First-principles data

Compound & Space group & Method & Remark & Result \\
\hline
BaSrPdGa & R3m & PBEsol & - & volume of the unit cell (hexagonal axes, Z = 3) 417.2 Å³; volume per atom 34.77 Å³ \\
PtErSb & F$\bar{4}$3m & r2SCAN+rVV10 & - & volume of the unit cell 275.5 Å³; number of formula units Z 4 \\
TaHf$_{2}$S$_{5}$Te & Cm & r2SCAN+D3(BJ) & - & volume of the unit cell (18 atoms) 412.4 Å³ \\
MgSnO3 & Cmcm & MACE-MPA-0 (machine-learned potential) & - & volume of the unit cell 224.4 Å³; number of formula units Z 4; volume per atom 11.22 Å³ \\
MgCr$_{2}$O$_{4}$ (magnesium chromite) & Fd$\bar{3}$m & MACE-MPA-0 (machine-learned potential) & not the ground state & volume of the unit cell 607.8 Å³; number of formula units Z 8 \\
B2 AuMg & Pm$\bar{3}$m & PET-OMat-S (machine-learned potential) & - & volume of the unit cell 36.09 Å³; number of formula units Z 1 \\
IrCa$_{3}$C$_{4}$ & C2/m & AM05 & - & volume of the unit cell 252.6 Å³; number of atoms in the cell 16 \\
Zn2PI & P3m1 & r2SCAN+D3(BJ) & - & volume of the unit cell (Z = 1) 101.5 Å³; volume per atom 25.38 Å³ \\
NiAlP & P$\bar{6}$m2 & SevenNet-0 (machine-learned potential) & - & volume of the unit cell (Z = 1) 41.22 Å³; volume per atom 13.74 Å³ \\
In$_{2}$Lu$_{2}$Ba$_{3}$O$_{9}$ & R32 & r²SCAN & - & volume of the unit cell (hexagonal axes) 760.8 Å³; number of atoms in the cell 48 \\
Mo$_{3}$TaN$_{4}$ & C2/m & PET-OMat-S (machine-learned potential) & - & volume of the unit cell 164.4 Å³; number of formula units Z 2; volume per atom 10.27 Å³ \\
TiCuO$_{2}$ & R$\bar{3}$m & CHGNet 0.3.0 (machine-learned potential) & - & volume of the unit cell (hexagonal axes) 139.1 Å³; number of atoms in the cell 12 \\
PbAgSeF & P4/nmm & PBEsol & - & volume of the unit cell 156.4 Å³; number of atoms in the cell 8 \\
Ti$_{4}$C$_{2}$PSe & P$\bar{6}$m2 & r²SCAN & - & volume of the unit cell 104.0 Å³; number of formula units Z 1 \\
W$_{3}$Ta$_{5}$ & P4/mmm & HSE06 & - & volume of the unit cell (Z = 1) 137.1 Å³ \\
Ta2ReRh & Fm-3m & LDA & - & volume of the unit cell (Z = 4) 248.3 Å³ \\
Sc$_{13}$S$_{16}$ & R$\bar{3}$m & r²SCAN & - & volume of the unit cell (hexagonal axes) 1724 Å³; number of atoms in the cell 87; volume per atom 19.82 Å³ \\
Pt4SiGe & I41/amd & PET-OMat-S (machine-learned potential) & - & volume of the unit cell 393.8 Å³; number of formula units Z 4 \\
SiS$_{2}$ (silicon disulfide) & I4/mcm & PBEsol & - & volume of the unit cell (Z = 4) 203.4 Å³ \\
RuNbVTa & Imma & PET-OMAD-S (machine-learned potential) & - & volume of the unit cell (16 atoms) 244.7 Å³; volume per atom 15.29 Å³ \\
AlNi$_{2}$Ti & I4/mmm & PBEsol & - & volume of the unit cell 98.98 Å³; number of atoms in the cell 8 \\
Ca2PtGe3 & Fmmm & r²SCAN & - & volume of the unit cell (Z = 8) 1059 Å³ \\
AlCoPt$_{2}$ & P4/mmm & r2SCAN+rVV10 & - & volume of the unit cell (4 atoms) 54.85 Å³; volume per atom 13.71 Å³ \\
TiAg$_{3}$NaS$_{4}$ & P$\bar{4}$3m & r2SCANh & - & volume of the unit cell (9 atoms) 219.2 Å³ \\
W2NbS6 & P-6m2 & r2SCAN+D3(BJ) & - & volume of the unit cell (Z = 1) 170.7 Å³; volume per atom 18.96 Å³ \\
Be$_{7}$HgTe$_{8}$ & Pm & PBEsol & - & volume of the unit cell 376.4 Å³; number of formula units Z 1 \\
LuBaO$_{6}$Cl & P312 & r²SCAN & - & volume of the unit cell 132.9 Å³; number of formula units Z 1 \\
AgScBaTe$_{3}$ & Cmcm & r2SCAN+D3(BJ)-ATM & - & volume of the unit cell (Z = 4) 729.2 Å³ \\
cubic perovskite SrFeO3 & Pm-3m & r²SCAN & - & volume of the unit cell (Z = 1) 56.04 Å³ \\
CuInSe$_{2}$ (copper indium diselenide) & P3m1 & PBEsol & - & volume of the unit cell (Z = 1) 96.08 Å³ \\
Mn$_{3}$CaC$_{4}$ & P$\bar{4}$3m & r²SCAN & - & volume of the unit cell 101.2 Å³; number of formula units Z 1 \\
fcc iridium & - & LDA & doubtful & volume of the unit cell (4 atoms) 55.95 Å³; volume per atom 13.99 Å³ \\